1. GaAl3Sb4 in P-43m: r2SCAN+rVV10 formation energy -0.2 eV per atom
2. La2Ni2Si in Immm: r²SCAN unscreened plasma energy of free electrons 2.97 eV, least unscreened plasma energy over polarisations 2.42 eV, lowest plasmon 12.95 eV, plasmonic quality −ε1/ε2 at 633 nm 0.06, sunlight absorbed by an opaque piece 42 %, daylight through a 10 nm film 23 %
3. Pd3Pt4Sb in I4/mmm: r²SCAN reflectance (450 nm) 61 %, reflectance (550 nm) 63 %, reflectance (633 nm) 67 %, reflectance (650 nm) 67 %
4. InSn2I5 in I4/mcm: HSE calculated least direct gap 2.12 eV
5. BaSrAg2S2Se in Cm, pressure: 1 GPa: GGA-PBEsol (remark: doubtful) static dielectric constant 13
6. Cr3Mo3Si2 in R32, m/n superlattice, m = 1, n = 1: mBEEF density of states within about 0.4 eV of the Fermi level 0.590 states/eV per atom
7. MgPd2Zn3 in P6/mmm: vdW-DF-C09 density of states within about 0.2 eV of the Fermi level 0.310 states/eV per atom
8. realgar (As4S4) in P21/c: TASK calculated excess of the least direct gap over the band gap in TASK 0.20 eV
9. HfO2 in Pca21, La on Hf's site next to Ta on Hf's site: HSE (remark: some electrons of La_Hf–Ta_Hf(-6) may be the host's own; La_Hf–Ta_Hf(-6) may not be converged; some electrons of Ta_Hf(-5) may be the host's own; Ta_Hf(-5) may not be converged) binding energy (positive if they attract) (Fermi level at the conduction band's bottom) -0.28 eV
10. BaCoAgP in P4/nmm: r²SCAN nearest neighbours (Co–P) 2.22 Å, nearest neighbours (Ag–Ag) 2.73 Å, nearest neighbours (Ba–P) 3.26 Å
11. Ba2Bi2O7 in Imma: r²SCAN shear modulus 56.7 GPa, Young's modulus 146 GPa, Poisson ratio 0.28, density 7.39 g/cm³, hydrostatic bulk modulus 112 GPa, universal anisotropy index 0.26
12. Ba2TmNbO6 in Fm-3m: r²SCAN nearest neighbours (Nb–O) 2.00 Å, nearest neighbours (Tm–O) 2.20 Å, nearest neighbours (Ba–O) 2.97 Å